Calculated properties

formula, symmetry, functional, result
OsY6O12, #148, hybrid DFT (HSE06), theoretical minimum direct band gap 1.51 eV
Sc4PdZnGa2, R-3m, DFT (r2SCAN), average volume per atom 18.4 A^3/atom